Computed values

With r2SCAN+U, we obtain for Ba2VO4(100) surface (I4/mmm) (outermost layer Ba2VO4, subsurface Ba2VO4, from the bulk band edges) a surface ionization energy of 3.06 eV.

With r²SCAN, we obtain for LuB3O6 (Pca21) a ρ of 6.04 g cm⁻³, an energy relative to competing phases of 56 meV per atom and a cohesive energy Ec of 6.85 eV/atom.

With r²SCAN, we obtain for YFeNi4 (P-6m2) a saturation magnetisation μ_0M_s of 0.63 T and a spin polarisation at the Fermi level of -54 %. In the lab, YFeNi4 (P6/mmm) shows a saturation moment per atom of 0.597 μB.

With HSE06+D3, we obtain for a nanosheet of diindium pentatelluride (C2/m) (4-layer-thick film) a cleavage energy of 0.21 J/m^2.

With r2SCAN+rVV10 with HSE06 band edges, we obtain for scandium nitride (100) covered by YNiSb (100) an Ev(YNiSb) - Ev(ScN) of 0.651 eV and an Ec(YNiSb) - Ec(ScN) of 0.128 eV.

With r²SCAN, we obtain for cobalt monotelluride (P63/mmc) a largest sphere-integrated spin magnetic moment of 1.53 μB and an energy of the most stable non-altermagnetic spin configuration with respect to the most stable altermagnetic one of -170 meV per magnetic atom.

With PBEsol, we obtain for Y3CuZrS7 (P63mc) a Debye temperature ΘD from the average sound velocity of 162.6 K.

Calculations on HfTi5Ru4 (P4/mmm) with r²SCAN yield a 450 nm reflectance of 60 %, a 550 nm reflectance of 57 %, a 633 nm reflectance of 57 % and a 650 nm reflectance of 56 %.

With EAM (force field), we obtain for MoNi2 (P6/mmm) (remark: without LO-TO splitting) a highest optical phonon frequency at Γ of 259 cm⁻¹.

With r²SCAN, we obtain for Ca3Au3In(001) surface (Pnma) (outermost layer a half-occupied layer of Ca, subsurface Au) an azimuthally averaged tensile surface stress of 0.4 N/m.

Calculations on ZrSe2S (P21/m) with r2SCAN+rVV10 yield a vibrational Helmholtz energy A_vib at 50 K of 33 meV per atom, a vibrational Helmholtz energy A_vib at 100 K of 29 meV per atom, a vibrational Helmholtz energy A_vib at 200 K of 10 meV per atom, a vibrational Helmholtz energy A_vib at 298 K of -20 meV per atom, a vibrational Helmholtz energy A_vib at 600 K of -153 meV per atom and a vibrational Helmholtz energy A_vib at 1000 K of -388 meV per atom.

Calculations on HfPd12Au6 (R-3) with r²SCAN yield a plasma frequency of 3.84 eV, a Fermi-surface rms average of vF of 5.04 ×10⁵ m/s, an interconnect figure of merit ρλ of 19.4 ×10⁻¹⁶ Ω m², a minimum unscreened plasma frequency of 3.17 eV, a highest plasma frequency ωp in any direction of 4.91 eV and a product of resistivity and electron mean free path along the most favourable axis of 12.2 ×10⁻¹⁶ Ω m².

Calculations on RbZn2MnCl8 (P-1) with r2SCAN+U+rVV10 yield a mean local plus induced spin moment per Mn atom of 4 μB.

With r2SCAN+rVV10 with HSE06 band edges, we obtain for the titanium (0001)–tin monoxide (001) interface an electron barrier height of -0.09 eV.

With r²SCAN, we obtain for Zr6Co5Ni (Immm) a density of states at the Fermi energy of 0.60 per eV per atom.

Calculations on C15 SrPt2 with r²SCAN yield an electric field gradient Vzz at Sr of 0.00 ×10²¹ V/m².

With r²SCAN, we obtain for BaIr8P4 (I4/m) a formation energy from the elements of -0.58 eV/atom.

With r2SCAN+U, we obtain for BaNiMo2O8 (R-3) (300 K) a median mean free path Λ of thermal energy carriers of 7.5 nm, a median vg (heat carriers) of 2.1 km/s and a median phonon scattering time for heat-carrying modes of 3.5 ps.

With r2SCAN+SOC, we obtain for K6CdF8 (Fm-3m) a spin splitting ΔEVB of 0.00 meV, a VB spin-splitting coefficient α of 0.00 eV Å, a spin-splitting energy ΔE (CB) of 0.00 meV and a CB spin-splitting coefficient α of 0.00 eV Å.

Calculations on Ti2ZrMoS8 (P2/m) (uniaxial strain ε = -2.25% along [100]) with HSE06 yield a total magnetic moment per atom of 0.17 μB/atom.

Calculations on Zr3Ni2Cu4 (P-62m) with r²SCAN yield a density of states at the Fermi energy of 0.57 per eV per atom.

Calculations on K2HgNpCl6 (R3) with r2SCAN+rVV10 yield a saturation magnetisation μ_0M_s of 0.099 T.

With r²SCAN, we obtain for NbAu8 (I4/mmm) an avg. Im ε_inter for λ from 800 to 2500 nm of 48.

Calculations on WCo2Ni (P4/mmm) with HSE06 (remark: doubtful: the average over energy may be far from the value at the Fermi level itself, and can even change the other way) yield a density of electronic states g(E) within roughly 0.2 eV on either side of the Fermi level of 0.221 states/eV per atom.

With PBEsol, we obtain for a neutral N vacancy in Ti3HfCN3 (Pm-3m) (32-atom cell, from the pure elements) a defect formation energy of 3.05 eV.

With r2SCAN+rVV10, we obtain for CsRb2Ag3Sb2 (R-3m) an energy above the convex hull of 0.0 meV per atom, a cohesive energy Ec of 2.61 eV/atom, a ρ of 5.38 g cm⁻³ and a formation energy E_f calculated with spin–orbit coupling (SOC) of -0.415 eV/atom.

With r2SCAN+rVV10, we obtain for amorphous Hf0.66Ba0.18Al0.16Ox (remark: a learned potential made the glass) a mass density of 7.70 g cm⁻³.

Calculations on Ca2NiPd (Immm) with PBEsol yield a density of electronic states g(E) within roughly 0.4 eV on either side of the Fermi level of 0.463 states/eV per atom.

With HSE06, we obtain for Nd3CuSnS7 (P63) an ε_inf of 6.59, a real part of the refractive index of 2.57, a birefringence magnitude of 0.043, a normal-incidence reflectance below the band gap of 0.193 and an electronic polarizability αe of 42.6 Å³ per formula unit.

With r2SCAN+rVV10, we obtain for NaNpSeS (R3m) a first-neighbor distance r(Np–S) of 2.82 Å, a first-neighbor distance r(Np–Se) of 2.92 Å and a first-neighbor distance r(Na–Se) of 2.99 Å.

Calculations on neutral Va_{La} in CaMg5La2 (C2/m) (32-atom simulation cell) with r²SCAN yield a density of electronic states g(E) within roughly 0.4 eV on either side of the Fermi level of 0.789 states/eV per atom.

With r2SCAN shifted to the HSE06 gap, we obtain for CePu2O6 (P-3m1) a n∞ of 2.42, an ε_inf of 5.84, a refractive index at a wavelength of 589 nm of 2.63, a Δn(λ → ∞) of 0.055, a birefringence value (Δn) at λ = 589 nm of 0.029 and a direct absorption onset at α = 1 μm⁻¹ of 2.53 eV.